Simulation summary

GeSiS3 (space group P2_1/c), germanium-site arsenic (As_{Ge}) by r2SCAN+rVV10 with HSE06 band edges => ε(0/+1) − E_v 1.57 eV, E_c − ε(0/+1) 1.33 eV, ε(-1/0) − E_v 1.64 eV, E_c − ε(-1/0) 1.26 eV
Hf4CaSr3O12 (space group Pm), calcium vacancy defect (Vac_{Ca}) by r2SCAN with HSE06 band edges => ε(+1/+2) − E_v 0.28 eV, E_c − ε(+1/+2) 5.62 eV, ε(-2/-1) − E_v 1.22 eV, E_c − ε(-2/-1) 4.69 eV
tetragonal scheelite VBiO4, oxygen vacancy defect (Va_{O}) by DD-RSH-CAM (remark: further charges may be stable) => ε(+1/+2) − E_v 1.89 eV, E_c − ε(+1/+2) 2.01 eV
InCuSeS (space group Cc), copper antisite on the indium site (Cu_{In}) by r2SCAN with HSE06 band edges => ε(-1/0) − E_v 0.05 eV, E_c − ε(-1/0) 0.96 eV, ε(-2/-1) − E_v 0.46 eV, E_c − ε(-2/-1) 0.54 eV
Zr3Sn2Se8 (space group C2/m), interstitial H by HSE06 => ε(0/+1) − E_v 0.90 eV, E_c − ε(0/+1) 0.00 eV
scheelite-type WCaO4, calcium antisite on the tungsten site (Ca_{W}) by HSE06 => ε(+2/+4) − E_v 1.13 eV, E_c − ε(+2/+4) 4.55 eV, ε(+1/+2) − E_v 1.20 eV, E_c − ε(+1/+2) 4.48 eV, ε(0/+1) − E_v 1.71 eV, E_c − ε(0/+1) 3.98 eV
Al2MgO4 spinel, magnesium antisite on the aluminum site (Mg_{Al}) by DD-RSH-CAM (remark: further charges may be stable) => ε(0/+1) − E_v 1.92 eV, E_c − ε(0/+1) 7.38 eV, ε(-1/0) − E_v 2.41 eV, E_c − ε(-1/0) 6.89 eV
K3AlP2 (space group P-1), P vacancy, site 2i at 0.41 0.41 0.96 by DD-RSH-CAM (remark: further charges may be stable) => ε(+2/+3) − E_v 0.58 eV, E_c − ε(+2/+3) 1.33 eV, ε(+1/+2) − E_v 1.06 eV, E_c − ε(+1/+2) 0.85 eV, ε(0/+1) − E_v 1.86 eV, E_c − ε(0/+1) 0.04 eV
Cd3BeTe4 (space group I-42m), Al on Be's site by r2SCAN+rVV10 with HSE06 band edges => ε(0/+1) − E_v 2.05 eV, E_c − ε(0/+1) 0.02 eV
C-type Sc2O3, oxygen-site fluorine neighboring oxygen-site nitrogen (F_{O}–N_{O}) by PBE0 (remark: the host may rearrange around F_O–N_O(+5)) => ε(+3/+5) − E_v 1.35 eV
Pd2La2O5 (space group P4_2/m), palladium self-interstitial (Pd_{i}) by r2SCAN with HSE06 band edges (remark: further charges may be stable) => ε(+1/+2) − E_v 1.17 eV, E_c − ε(+1/+2) 1.71 eV, ε(0/+1) − E_v 1.75 eV, E_c − ε(0/+1) 1.12 eV
YScO2(O2) (space group Cm), N on O's site, site 2a at 0.78 0 0.66 by HSE06 => ε(0/+1) − E_v 2.08 eV, E_c − ε(0/+1) 3.37 eV, ε(-1/0) − E_v 2.54 eV, E_c − ε(-1/0) 2.91 eV
Sr2TeF2 (space group I4/mmm), fluorine-site sulfur (S_{F}) by r2SCAN with HSE06 band edges (remark: further charges may be stable) => ε(-1/0) − E_v 0.51 eV, E_c − ε(-1/0) 2.61 eV
chalcopyrite GaAgSe2, gallium-site magnesium (Mg_{Ga}) by r2SCAN+rVV10 with HSE06 band edges => ε(-1/0) − E_v 0.05 eV, E_c − ε(-1/0) 1.39 eV
AsP5 (space group Cm), phosphorus-site sulfur (S_{P}), position 2a, x/a = 0.26, y/b = 0, z/c = 0.14 by r2SCAN+rVV10 with HSE06 band edges => ε(0/+1) − E_v 0.05 eV, E_c − ε(0/+1) 0.72 eV, ε(-1/0) − E_v 0.54 eV, E_c − ε(-1/0) 0.24 eV
SrN2O6 (space group Pa-3), oxygen-site fluorine (F_{O}) by r2SCAN with HSE06 band edges => ε(-1/0) − E_v 3.61 eV, E_c − ε(-1/0) 2.27 eV
Cd2K3SbO6 (space group C2/m), cadmium-site indium (In_{Cd}) by HSE06 (remark: further charges may be stable) => ε(0/+1) − E_v 3.28 eV, E_c − ε(0/+1) 0.05 eV
CsOH·3H2O (space group P21/c), Ba on Cs's site by HSE06 => ε(0/+1) − E_v 6.24 eV, E_c − ε(0/+1) 0.27 eV
BiBaSe2F (space group P4/nmm), selenium vacancy defect (Vac_{Se}), 2c (0.25, 0.25, 0.8) by HSE06 (remark: further charges may be stable; By its imaginary polar vibration the perfect crystal would distort at 0 K, and these numbers are for the undistorted form) => ε(+1/+2) − E_v 1.05 eV, E_c − ε(+1/+2) 0.00 eV, ε(0/+1) − E_v 1.05 eV, E_c − ε(0/+1) 0.00 eV
Ag3BiO3 (space group I41), O vacancy, site 8b at 0.04 0.91 0.66 by r2SCAN with HSE06 band edges (remark: further charges may be stable) => ε(+1/+2) − E_v 1.02 eV, E_c − ε(+1/+2) 1.60 eV, ε(0/+1) − E_v 1.07 eV, E_c − ε(0/+1) 1.55 eV, ε(-2/0) − E_v 2.10 eV, E_c − ε(-2/0) 0.52 eV
YAg2GaS4 (space group P1), interstitial H by r2SCAN with HSE06 band edges => ε(-1/+1) − E_v 1.27 eV, E_c − ε(-1/+1) 0.48 eV
Ga2BaGe2O8 (space group P2_1/c), gallium-site cobalt (Co_{Ga}), atomic position 4e: 0.43, 0.08, 0.73 by HSE06 => ε(0/+1) − E_v 1.09 eV, E_c − ε(0/+1) 4.23 eV, ε(-1/0) − E_v 3.22 eV, E_c − ε(-1/0) 2.10 eV
SrSnV2O8 (space group C2/c), La on Sr's site by r2SCAN with HSE06 band edges (remark: further charges may be stable) => ε(0/+1) − E_v 3.71 eV, E_c − ε(0/+1) 1.15 eV
AuAsOS (space group P2_1), oxygen-site nitrogen (N_{O}), position 2a, x/a = 0.3, y/b = 0.63, z/c = 0.62 by r2SCAN with HSE06 band edges (remark: further charges may be stable) => ε(-1/0) − E_v 1.02 eV, E_c − ε(-1/0) 1.85 eV
monoclinic HfO2, oxygen-site carbon neighboring oxygen-site carbon (C_{O}–C_{O}) by PBE0 (remark: C_O–C_O(+4) has rearranged away from the named sites; a level of C_O–C_O may be missing) => ε(+2/+4) − E_v 2.26 eV
wolframite-type NbScO4, niobium-site tungsten (W_{Nb}) by HSE06 => ε(0/+1) − E_v 4.00 eV, E_c − ε(0/+1) 1.21 eV, ε(-3/-2) − E_v 4.92 eV, E_c − ε(-3/-2) 0.29 eV
M'-TaYO4 (space group P2/c), tantalum-site tungsten (W_{Ta}) by DD-RSH-CAM => ε(0/+1) − E_v 4.21 eV, E_c − ε(0/+1) 2.72 eV, ε(-1/0) − E_v 5.14 eV, E_c − ε(-1/0) 1.79 eV, ε(-3/-1) − E_v 6.55 eV, E_c − ε(-3/-1) 0.38 eV
In2BiSe4 (space group P4/nnc), selenium-site fluorine (F_{Se}) by r2SCAN+rVV10 with HSE06 band edges => ε(-1/+1) − E_v 1.45 eV, E_c − ε(-1/+1) 0.84 eV
HfInCuS4 (space group Imma), hafnium vacancy defect (Vac_{Hf}) by r2SCAN with HSE06 band edges (remark: further charges may be stable) => ε(-4/-2) − E_v 0.83 eV, E_c − ε(-4/-2) 0.47 eV
ZnNaPO4 (space group P2_1/c), sodium vacancy defect (Vac_{Na}) by r2SCAN with HSE06 band edges (remark: further charges may be stable) => ε(-1/0) − E_v 1.79 eV, E_c − ε(-1/0) 4.08 eV
Ba3IrC3N3 (space group P6_3/m), nitrogen vacancy defect (Vac_{N}) by HSE06 => ε(0/+1) − E_v 0.68 eV, E_c − ε(0/+1) 0.46 eV, ε(-1/0) − E_v 0.94 eV, E_c − ε(-1/0) 0.19 eV
P2O5 (space group Fdd2), N on O's site, site 16b at 0.07 0.36 0.47 by DD-RSH-CAM => ε(-1/0) − E_v 4.36 eV, E_c − ε(-1/0) 6.40 eV